Formula & Space group & Method & Remark & Net magnetic moment [μB per atom] \\
\hline
ZnCoBa$_2$Se$_6$ & Fm-3m & BLYP & - & 0.15 \\
PuCsTe$_2$ & R-3m & r2SCAN+rVV10 & - & 1.25 \\
Au$_2$SrSiSe$_4$ & C222$_1$ & r2SCAN+rVV10 & - & 0.00 \\
Mg30MnCrO32 & P4/mmm & r2SCAN+U & - & 0.14 \\
NbMnSr$_2$O$_6$ & C2/c & r2SCAN+U & - & 0.00 \\
OsMo$_3$VTi$_2$ & Pnma & r2SCAN & - & 0.00 \\
FeCa$_2$O$_3$Br & P4/nmm & rVV10 & not the ground state & 0.60 \\
Co$_2$YAs$_2$ & I4/mmm & r2SCAN & - & 0.35 \\
TaW4Si9P & I4mm & r2SCAN & - & 0.00 \\
Ni$_3$Co$_4$Ru & Pmm2 & r2SCAN & - & 1.31 \\
Gd2Pd2O5 & P42/m & r2SCAN & - & 0.00 \\
MoCoN$_2$ & P6$_3$mc & r2SCAN & - & 0.68 \\